Simulation summary

## Sc5Ga2Te2 (Cmce)
r²SCAN results
E_f: -1.0 eV atom⁻¹